First-principles data

formula, space group, system, theory, remark, result
CuBaN, "C2/c, #15", -, r2SCAN+rVV10, -, crystallographic density Dx 5.86 g/cm3; E_hull (compound itself excluded from the hull) -27 meV per atom; atomisation energy per atom 4.24 eV/atom; Fermi-level density of states 0.03 per eV per atom
Au2CuGeSe4, "I-4, #82", -, DFT (r2SCAN), -, N(EF) including spin-orbit coupling 0.61 per eV per atom
PuCsGeS4, "P-1, #2", -, r2SCAN+rVV10, -, shortest Ge–S bond length 2.19 Å; shortest Pu–S bond length 2.83 Å; shortest Cs–S bond length 3.40 Å
Nb7La8O22, "Ccc2, #37", -, DFT (r2SCAN), -, density of states at the Fermi energy 0.036 per eV per atom
AcHBr2, "P63/mmc, #194", -, r2SCAN+rVV10, -, energy above the convex hull 0.0 meV per atom; atomisation energy per atom 4.13 eV/atom; crystallographic density Dx 5.81 g/cm3; formation enthalpy with spin-orbit coupling -1.845 eV/atom
Mo2V3B6, "Cmmm, #65", (010) surface plane, DFT (r2SCAN), -, surface energy 2.85 J m⁻²
Mg2FePd9, P4/mmm, -, DFT (r2SCAN), -, density of states at the Fermi energy 0.84 per eV per atom
Hf2MgSc4, "R-3m, #166", -, DFT (r2SCAN), -, largest local spin moment inside an integration sphere 0.47 μ_B
GaCaO2Cl, "C2/m, #12", -, r2SCAN+rVV10, -, atomic volume 15.8 Å³/atom
Fe6Ca2P5, "I4/mmm, #139", -, DFT (r2SCAN), -, worst-axis ρ0λ 47.6 ×10⁻¹⁶ Ω m²
SrCaMgGa, F-43m, -, DFT (LDA), without LO-TO splitting, highest Γ-point phonon frequency 197 1/cm
Ba2CaWO6, C2/m, -, DFT-PBEsol, -, min. optical phonon freq. at Γ (imag. as negative) 32.58 1/cm; direction-averaged optical dielectric constant 4.585; mean long-wavelength refractive index 2.141